First-principles data

Calculations on Mn2IBr2F [P3m1] with HSE06 yield a theoretical smallest direct gap of 3.48 eV and a theoretical band gap including spin-orbit coupling of 2.28 eV.
With HSE06, we obtain for Na3Ca2UO6 [C2/m] a theoretical band gap of 4.04 eV.
Calculations on K2CeSe3 [C2/m] with r2SCAN+rVV10 yield a shortest Ce–Se bond length of 2.87 angstrom and a shortest K–Se bond length of 3.15 angstrom.
With r2SCAN+rVV10, we obtain for Cr2Te3 [R-3] an absolute value of the spin moment μS at the Te site (SOC included) of 0.19 μB and a spin contribution to the total magnetic moment with SOC of 6.12 μB per formula unit.